Computed values

We ran r²SCAN+rVV10 on SrSn3Se4 (space group Cmmm) and found that its N_4d(E$_{F}$) of Sr in states/(eV·Sr atom) is 0.00, its N_5s(E$_{F}$) of Sn in states/(eV·Sn atom) is 0.001, its N_5p(E$_{F}$) of Sn in states/(eV·Sn atom) is 0.003 and its N_4p(E$_{F}$) of Se in states/(eV·Se atom) is 0.001.
We ran r²SCAN on Gd$_{3}$Al$_{2}$ (space group P4$_{2}$/mnm, no. 136) and found that its N_5d(E$_{F}$) of Gd in states/(eV·Gd atom) is 0.59, its N_4f(E$_{F}$) of Gd in states/(eV·Gd atom) is 0.019 and its N_3p(E$_{F}$) of Al in states/(eV·Al atom) is 0.29.
We ran r²SCAN on the beta-gallium(III) selenide (010) surface (space group Cc, no. 9) (top layer a half-occupied layer of Ga$_{2}$Se$_{2}$, then GaSe) and found that its mean of the two principal surface stresses (tension positive) is 0.0 N/m.
We ran r²SCAN on WMnRh$_{2}$ (space group P4/mmm, no. 123) and found that its W magnetic moment is -0.69 μB, its Mn magnetic moment is 3.36 μB and its Rh magnetic moment is 0.06 μB.
We ran r²SCAN on Rh$_{2}$Co$_{3}$Ni (space group C2/m, no. 12) (-1% axial strain in the [001] direction) and found that its DOS near E$_{F}$ (about ±0.2 eV) is 0.883 states/eV per atom, its spin polarization near the Fermi level is -59.55 %, its maximum local spin moment is 2.086 μB, its strain energy per atom is 0.725 meV per atom and its axial stress under uniaxial loading (tensile positive) is -1.722 GPa.
When Pt$_{7}$GaGe$_{2}$Bi$_{2}$ (space group I4/mmm, no. 139) is calculated with r²SCAN, the interband contribution to ε$_{2}$ at 0.5 eV is 95, the interband contribution to ε$_{2}$ at 0.75 eV is 45, the interband contribution to ε$_{2}$ at 1 eV is 30, the interband contribution to ε$_{2}$ at 1.25 eV is 32, the interband contribution to ε$_{2}$ at 1.5 eV is 27 and the interband contribution to ε$_{2}$ at 2 eV is 24.
We ran r²SCAN on Pd$_{5}$Sb (space group Cmmm, no. 65) and found that its interband contribution to ε$_{2}$ at 3 eV is 11 and its interband contribution to ε$_{2}$ at 5 eV is 5.7.
When Ba$_{3}$SiBr$_{2}$ (space group Immm, no. 71) is calculated with r²SCAN+rVV10, the D(E$_{F}$) is 0.10 per eV per atom.
We ran r²SCAN on CoRhPt (space group C2/m, no. 12) and found that its computed band gap E$_{g}$ is 0.0 eV.
When Tl2Ni2O5 (space group P4/mmm) is calculated with r²SCAN+U, the magnitude of the Ni spin magnetic moment with spin-orbit coupling is 1.34 μB.
When p-type carriers in In$_{2}$Te$_{2}$S (space group Imm2, no. 44) is calculated with r²SCAN with spin–orbit coupling, the thermopower at 300 K for a doping level of 1e+18 cm⁻³ is 417 uV/K, the thermopower at 300 K for a doping level of 1e+19 cm⁻³ is 235 uV/K, the thermopower at 300 K for a doping level of 1e+20 cm⁻³ is 121 uV/K and the thermopower at 300 K for a doping level of 1e+21 cm⁻³ is 61 uV/K.
When CsRbCu$_{2}$BrCl$_{3}$ (space group Cm, no. 8) is calculated with PBEsol, the G$_{H}$ is 9.58 GPa, the Young's modulus (Voigt–Reuss–Hill average) is 25.43 GPa, the ν$_{H}$ is 0.327, the longitudinal wave speed c$_{L}$ in a polycrystal is 3.036 km/s and the polycrystalline transverse sound velocity is 1.538 km/s.